Calculated properties

PBE predicts that PdPt<sub>2</sub>Ni in Pmmm has a unit cell volume (Z = 1) of 57.95 Å³ and a volume per atom of 14.49 Å³.
rSCAN predicts that AuAg<sub>2</sub> in P-3m1 has a unit cell volume of 51.95 Å³ and a number of formula units Z of 1.